Formula, Space group, Theory, Result
Ti2TaAl5 intermetallic, "I4/mmm, #139", EAM (force field), unit cell volume (Z = 2) 272.4 Å³; volume per atom 17.02 Å³
NiPtPb3, Pnma, PBEsol, unit cell volume (20 atoms) 446.2 Å³